Calculated properties

At the r²SCAN+rVV10, for the best-conducting or the mean polarisation level, Bi4Sn2Tl3 [Cccm] shows an energy of the lowest-lying plasmon mode for the most conducting or the mean polarization of 11.61 eV.